DFT results

* triclinic ZnMoO4: GGA-PBEsol volume of the unit cell 517.3 Å³, number of atoms in the cell 36, volume per atom 14.37 Å³
* ZrRuSi in Imm2, No. 44: MACE-MPA-0 (machine-learned potential) volume of the unit cell 198.6 Å³, number of atoms in the cell 12, volume per atom 16.55 Å³
* ZrRuGa in P-62m, No. 189: r²SCAN volume of the unit cell (Z = 3) 148.1 Å³
* CdZn2As2 in R-3m, No. 166: r2SCAN+rVV10+SOC volume of the unit cell (hexagonal axes) 320.3 Å³, number of formula units Z 3
* Pd5HgSe in P4/mmm, No. 123: GGA-PBEsol volume of the unit cell (Z = 1) 113.0 Å³
* KHS in P21/m, No. 11: GGA-PBEsol volume of the unit cell 134.1 Å³, number of atoms in the cell 6, volume per atom 22.35 Å³
* In3Au2AlSb6 in C222: SevenNet-0 (machine-learned potential) volume of the unit cell 805.6 Å³, number of formula units Z 2
* tetragonal TlS in I4/mcm, No. 140: GGA-PBE volume of the unit cell 448.3 Å³, number of formula units Z 8